Simulation summary

We ran r²SCAN, with independent particles on Hf₃Y₂N₄ (No. 164) and found that its film k at 365 nm is 0.99 and its film n at 365 nm is 2.16.
We ran r²SCAN+rVV10 with the gap of HSE06, with independent particles on hexagonal gallium phosphide and found that its film k at 365 nm is 0.13 and its film n at 365 nm is 3.99.
We ran r²SCAN, with independent particles on Ti₄HfN₄ (No. 12) and found that its film k at 365 nm is 2.04 and its film n at 365 nm is 1.30.
When Pt₂HgTe₃ (No. 164) is calculated with r²SCAN+rVV10, with independent particles, the film k at 365 nm is 2.66 and the film n at 365 nm is 1.95.